Simulation summary

When hexagonal NiScP (P6̄m2) is calculated with DFT-r2SCAN, the net magnetic moment per formula unit is 0.00 μB. We ran MS2 on VOCl (Pmmn) (remark: in its own antiferromagnetic order) and found that its net moment is 0.00 μB per formula unit. When Y2CoTi2N5 (Cmcm) is calculated with DFT-r2SCAN, the total spin moment per formula unit is 0.00 μB. We ran DFT-r2SCAN on orthorhombic Ni₅BaGe₃ (Cmcm) and found that its magnetic moment is 0.00 μB per formula unit. We ran DFT-r2SCAN on xenotime-type ScAsO₄ and found that its total magnetic moment is 0.00 μB/formula unit. When monoclinic Bi₂SiS₅ (P2₁) is calculated with r2SCAN+rVV10, the total magnetic moment is 0.00 μB per formula unit. We ran HSE12s on monoclinic VSi₂O₆ (C2/c) and found that its net magnetic moment is 1.00 μB/formula unit. We ran DFT-r2SCAN on KSc6Hf2N9 (P-3m1) and found that its net moment per formula unit is 0.00 μB. We ran DFT-PBE on gamma′-AlNi₃ (Pm3̄m) and found that its total magnetic moment is 0.75 μB/formula unit. When tetragonal PdBaC₂ (P4₁) is calculated with r2SCAN+rVV10, the total spin moment is 0.00 μB/formula unit. When MnSn2 (P4/mmm) is calculated with DFT-PBEsol (remark: not the ground state), the net magnetic moment is 3.02 μB/formula unit. When hexagonal FeScGe (P6̄2m) is calculated with DFT (LDA) (remark: other calculations of this phase find no net moment), the magnetic moment is 1.70 μB/formula unit. When rhombohedral TaNaN₂ (R3̄m) is calculated with DFT-r2SCAN, the magnetic moment per formula unit is 0.00 μB. When tetragonal TiRuPb₂O₆ (I4/m) is calculated with DFT-PBE (remark: another spin order may be lower), the total magnetic moment is 2.00 μB per formula unit. When tetragonal CdHg₄Se₅ (I4̄m2) is calculated with DFT-r2SCAN, the magnetic moment is 0.00 μB/formula unit. We ran DFT-PBEsol on hexagonal PtCo₃ (P6̄m2) and found that its net moment is 5.35 μB per formula unit. When rhombohedral Bi₂CaS₄ (R3̄m) is calculated with HSE06+D3, the magnetic moment is 0.00 μB/formula unit. We ran DFT-r2SCAN on trigonal Mg₂BaP₂ (P3̄m1) and found that its net magnetic moment per formula unit is 0.00 μB. When rhombohedral MoLiK₂Cl₆ (R3) is calculated with r2SCAN+U+rVV10 (remark: the magnetic order is undecided), the net moment is 1.0 μB per formula unit. When hexagonal V₃Ti₃Ge₂B (P6̄2m) is calculated with DFT-r2SCAN, the net moment per formula unit is 0.00 μB. When monoclinic VRuO₅ (P2/c) is calculated with r2SCAN+rVV10, the magnetic moment is 0.00 μB per formula unit. When L12 PdNi₃ (Pm3̄m) is calculated with LAK, the net magnetic moment is 2.96 μB/formula unit. We ran DFT-PBE on tetragonal Cu₂MnAs (I4₁/amd) and found that its total magnetic moment is 0.00 μB per formula unit. We ran r2SCAN+U on orthorhombic V₃ZnO₈ (Iba2) (remark: the magnetic order is undecided) and found that its net moment per formula unit is 1.00 μB.